First-principles data

When Ba2CuO3 (barium copper oxide) (Immm) is calculated with DFT-HSE06, the total spin moment per formula unit is 0.00 μB.

When TiTa2 intermetallic (P4_2/mnm) is calculated with DFT-r2SCAN, the magnetic moment is 0.00 μB/formula unit.